r²SCAN+rVV10 predicts that rhombohedral Zn$_2$P$_2$Se$_6$ (No. 148) has an energy above hull of 0.0 meV/atom, a cohesive energy of 3.05 eV/atom and a density of 4.86 g/cm³. r²SCAN predicts that monoclinic IrCu$_5$ (No. 12) has an elastic constant (C46) of 16.9 GPa.